First-principles data

Q: What does DFT (PBEsol) give for ordered In₀.₇₅Al₀.₂₅As₀.₂₅Sb₀.₇₅ in R3m?
A: The lowest optical phonon at the zone centre (negative if imaginary) is 28.47 cm⁻¹.